Simulation summary

SrCdWMoO8 (space group I-4) / HSE06 / frequency of the lowest Γ-point optical mode (negative values denote imaginary frequencies) 72.32 cm-1
Cd$_{4}$BeSe$_{2}$Te$_{3}$ (space group Imm2, no. 44) / PET-OMat-S (machine-learned potential) / frequency of the lowest Γ-point optical mode (negative values denote imaginary frequencies) 29.99 cm-1
In$_{5}$GaP$_{5}$As (space group P3m1, no. 156), +2% biaxial strain in the (11-20) plane, other dimensions held / r2SCAN / frequency of the lowest Γ-point optical mode (negative values denote imaginary frequencies) 34.34 cm-1
Pb$_{5}$SeTe$_{4}$ (space group C2/m, no. 12), +1% biaxial strain in the (010) plane / PBEsol / frequency of the lowest Γ-point optical mode (negative values denote imaginary frequencies) 27.24 cm-1
C$_{4}$F$_{12}$P$_{2}$ (space group P$\bar{1}$, no. 2), at 1.5 GPa / PET-MAD-S 1.6+D3(BJ) (machine-learned potential) / frequency of the lowest Γ-point optical mode (negative values denote imaginary frequencies) 26.96 cm-1
ScNb5 (space group Cmmm) / PET-MAD-S 1.6 (machine-learned potential) / frequency of the lowest Γ-point optical mode (negative values denote imaginary frequencies) 109.5 cm-1
LiAgGa2Te4 (space group I-42m) / BEEF-vdW / frequency of the lowest Γ-point optical mode (negative values denote imaginary frequencies) 38.50 cm-1
Ca$_{3}$Mg$_{2}$Cu$_{2}$As$_{4}$ (space group P$\bar{3}$m1, no. 164) / LDA+SOC / frequency of the lowest Γ-point optical mode (negative values denote imaginary frequencies) 64.60 cm-1
SrGaB$_{2}$O$_{6}$ (space group R$\bar{3}$, no. 148), +1% biaxial strain in the (0001) plane, other dimensions held / r2SCAN / frequency of the lowest Γ-point optical mode (negative values denote imaginary frequencies) 122.1 cm-1
TaRuNiCu (space group Pmmm, no. 47), -2.4% biaxial strain in the (001) plane, other dimensions held / PET-OMat-S (machine-learned potential) / frequency of the lowest Γ-point optical mode (negative values denote imaginary frequencies) 143.6 cm-1
Pb2Sn2HgTe5 (space group Cm) / r2SCAN / frequency of the lowest Γ-point optical mode (negative values denote imaginary frequencies) 13.24 cm-1
TlIn$_{3}$H$_{4}$Te$_{4}$ (space group P1, no. 1) / rVV10 / frequency of the lowest Γ-point optical mode (negative values denote imaginary frequencies) 27.55 cm-1
LiAuSi$_{2}$ (space group P$\bar{6}$m2, no. 187) / LDA (remark: doubtful) / frequency of the lowest Γ-point optical mode (negative values denote imaginary frequencies) 81.96 cm-1
TaCoNiCu (space group Pmmm, no. 47) / PBEsol / frequency of the lowest Γ-point optical mode (negative values denote imaginary frequencies) 135.7 cm-1
Hf$_{3}$NbCN$_{2}$ (space group I4mm, no. 107) / PBEsol / frequency of the lowest Γ-point optical mode (negative values denote imaginary frequencies) 132.2 cm-1 / basal-plane ρ$_{e}$-ph at 300 K 32.10 μΩ·cm / phonon resistivity ρ$_{ph}$ parallel to c at T = 300 K 34.28 μΩ·cm / electron-phonon coupling parameter 0.415 / electronic MFP λ$_{e}$ (T = 300 K) 5.285 nm
Ti$_{3}$Co$_{2}$Ir$_{3}$ (space group P$\bar{6}$2m, no. 189), -2.4% uniaxial strain along [0001] / r2SCAN / frequency of the lowest Γ-point optical mode (negative values denote imaginary frequencies) 86.84 cm-1
In$_{4}$Al$_{2}$P$_{3}$Sb$_{3}$ (space group P3m1, no. 156) / r2SCAN / frequency of the lowest Γ-point optical mode (negative values denote imaginary frequencies) 27.93 cm-1
ScNbMoGa (space group P4mm), +0.5% biaxial strain in the (110) plane / HSE06 / frequency of the lowest Γ-point optical mode (negative values denote imaginary frequencies) 88.09 cm-1
RbCd$_{4}$P$_{2}$As (space group R$\bar{3}$m, no. 166), +1.5% biaxial strain in the (0001) plane / BEEF-vdW / frequency of the lowest Γ-point optical mode (negative values denote imaginary frequencies) 34.32 cm-1
Ge3As4 (space group P-43m) / r2SCAN / frequency of the lowest Γ-point optical mode (negative values denote imaginary frequencies) 77.74 cm-1
IrNi$_{3}$Cu$_{6}$Al$_{2}$ (space group P3m1, no. 156) / PET-OMat-S (machine-learned potential) / frequency of the lowest Γ-point optical mode (negative values denote imaginary frequencies) 54.86 cm-1
Ca$_{3}$Sc$_{2}$O$_{6}$ (space group I4/mmm, no. 139), on the lattice of Ca3Al2O6 / PBEsol / frequency of the lowest Γ-point optical mode (negative values denote imaginary frequencies) 51.79 cm-1 / average ε$_{∞}$ 4.325 / zero-frequency electronic refractive index (directional average) 2.080 / signed birefringence (n$_{ε}$ − n$_{ω}$) -0.022
Ta6O (space group C2/m), at 20 GPa / PBEsol / frequency of the lowest Γ-point optical mode (negative values denote imaginary frequencies) 99.14 cm-1
Ca$_{2}$ScNbO$_{6}$ (space group P4/mmm, no. 123) / PET-OMat-S (machine-learned potential) / frequency of the lowest Γ-point optical mode (negative values denote imaginary frequencies) -171.7 cm-1